Calculated properties

GeS on WSe2 / HSE06 with r²SCAN's spin-orbit shift / calculated band gap of WSe₂ 1.72 eV / calculated band gap of GeS 2.38 eV